DFT results

Formula & Symmetry & Theory & Remark & Total spin moment per formula unit [μB] \\
\hline
rubidium dimolybdate (Rb$_2$Mo$_2$O$_7$) & C2/c & DFT-r2SCAN & - & 0.00 \\
SrCo$_3$O$_4$ & P4/mmm & DFT-PBEsol & another spin order may be lower & 4.98 \\
CrHf4NbN6 & P-3m1 & DFT-PBEsol & another spin order may be lower & 1.68 \\
Hf$_2$VSe$_6$ & R-3 & MS-B86bl & doubtful: the cells may be in different spin or electronic states, so their differences needn't come from the stated change; another spin order may be lower & 1.14 \\
ZrSnGeO$_6$ & Pca2$_1$ & r2SCAN+U+rVV10 & - & 0.00 \\
Al$_2$B & P-6m2 & DFT-r2SCAN & - & 0.00 \\
cubic perovskite neodymium cobaltite & - & DFT-PBE & doubtful; another spin order may be lower & 1.47 \\
Cs2SiS3 & C2/m & r2SCANh & - & 0.00 \\
PbTcO$_3$ & Fd-3m & DFT-r2SCAN & - & 2.52 \\
iron monoboride (FeB) & I4$_1$/amd & DFT (LDA) & - & 1.37 \\
CaMgN & C2/m & DFT-r2SCAN & - & 0.00 \\
NaSrBe2Ni6ScAl13O36 & Pm & DFT-r2SCAN & the magnetic order is undecided & 3.0 \\
Sr$_2$IrAl & R3m & r2SCAN+rVV10 & - & 0.00 \\
ZrZnGa$_{22}$As$_{24}$ & I-4m2 & DFT-r2SCAN & - & 0.00 \\
Fe$_4$Pd$_3$Pt & Pmma & DFT-r2SCAN & - & 13.96 \\
Na2Ge2O5 & P21/c & HSEsol & - & 0.00 \\
Ta$_2$Co$_7$ & C2/m & DFT-HSE06 & another spin order may be lower & 12.04 \\
SiBC$_2$ & F-43m & DFT-r2SCAN & - & 0.00 \\
Zn$_5$TeS$_4$ & R3m & r2SCAN+rVV10 & - & 0.00 \\
1T-TiSeS & P3m1 & optB86b-vdW & - & 0.00 \\
Lu$_3$B$_2$C$_3$ & Cmcm & DFT-r2SCAN & - & 0.00 \\
Sc2Se3 & Fddd & DFT-r2SCAN & - & 0.00 \\
Ca$_2$LaTaO$_6$ & Pc & DFT-HSE06 & - & 0.00 \\
CdFeO$_2$ & I4$_1$22 & DFT-PBE & another spin order may be lower & 2.84 \\
KAgPd$_2$F$_6$ & Pmn2$_1$ & DFT-r2SCAN & - & 0.00 \\
α-MoCl5 & C2/m & r2SCAN+U+rVV10 & - & 1.00 \\
Sc$_2$TcPd & P4/mmm & DFT-r2SCAN & the magnetic order is undecided & 0.1 \\
GaTa$_3$N$_6$ & P2$_1$/m & DFT-r2SCAN & - & 0.00 \\
NaBaH$_3$ & Pnma & DFT-r2SCAN & - & 0.00 \\
Co$_6$Ni$_3$In$_{14}$ & C222 & DFT (LDA) & the magnetic order is undecided & 0.00 \\
RhCuGaAl & Cmme & DFT-r2SCAN & - & 0.00 \\
Ag$_5$CrO$_4$ & Pmn2$_1$ & PBE+U & - & 0.00 \\